First-principles data

Q: What does r2SCAN give for In₅AgSe₄S₄ (P4̄2m) (remark: signs depend on the cell's orientation)?
A: The second-order nonlinear coefficient d14 is 31.5 pm/V.

Task: estimate the r2SCAN result for Ba3As2P (P-62m) (remark: signs depend on the cell's orientation).
Answer: second-order nonlinear coefficient d11 -2.92 pm/V

Task: estimate the r2SCAN result for changchengite (IrBiS) (remark: signs depend on the cell's orientation).
Answer: second-order nonlinear coefficient d14 -99.0 pm/V

Q: What does r2SCAN give for Y4Al4O11 (Pm) (remark: signs depend on the cell's orientation)?
A: The second-order nonlinear coefficient d31 is -6.65 pm/V, the second-order nonlinear coefficient d13 is 2.95 pm/V, the second-order nonlinear coefficient d33 is -2.82 pm/V, the second-order nonlinear coefficient d11 is -1.80 pm/V, the second-order nonlinear coefficient d32 is 1.44 pm/V and the second-order nonlinear coefficient d12 is 0.21 pm/V.

Q: What does r2SCAN give for NbP2S8 (P-4n2) (remark: signs depend on the cell's orientation)?
A: The second-order nonlinear coefficient d31 is -1.74 pm/V.

Task: estimate the r2SCAN result for BiYSe₃ (R3m) (remark: signs depend on the cell's orientation).
Answer: second-order nonlinear coefficient d22 89.3 pm/V, second-order nonlinear coefficient d33 -85.6 pm/V and second-order nonlinear coefficient d31 51.5 pm/V

Task: estimate the r2SCAN result for Ca₈N₄S (F4̄3m) (remark: signs depend on the cell's orientation).
Answer: second-order nonlinear coefficient d14 -23.9 pm/V

Task: estimate the r2SCAN result for ZnIn3AsTe4 (P1) (remark: signs depend on the cell's orientation).
Answer: second-order nonlinear coefficient d13 91.6 pm/V, second-order nonlinear coefficient d12 -85.7 pm/V, second-order nonlinear coefficient d14 67.1 pm/V, second-order nonlinear coefficient d11 4.90 pm/V, second-order nonlinear coefficient d23 3.00 pm/V and second-order nonlinear coefficient d22 2.81 pm/V